Computed values

Task: estimate the DFT (r2SCAN) result for KIO3 in R3c (remark: without LO-TO splitting).
Answer: highest-frequency Γ mode without LO–TO splitting 795 cm-1

Task: estimate the DFT (r2SCAN) result for SiN2 in Pa-3 (+2.4% biaxial strain in the (001) plane, other dimensions held) (remark: without LO-TO splitting).
Answer: highest-frequency Γ mode without LO–TO splitting 974 cm-1